Computed values

Pd2Te (P63/mmc) | DFT (PBEsol) | volume of the unit cell (Z = 2): 113.6 Å³ | volume per atom: 18.93 Å³
CuSe2O5 (C2/c) | r2SCAN+rVV10 | volume of the unit cell (32 atoms): 433.0 Å³ | volume per atom: 13.53 Å³
monoclinic Ni₂Hf₃Ta₂O₁₃ (#6) | DFT (PBE) | volume of the unit cell: 285.0 Å³ | number of formula units Z: 1 | volume per atom: 14.25 Å³
PdPt3 (I4/mmm) | r2SCAN meta-GGA | volume of the unit cell: 121.3 Å³ | number of atoms in the cell: 8 | volume per atom: 15.16 Å³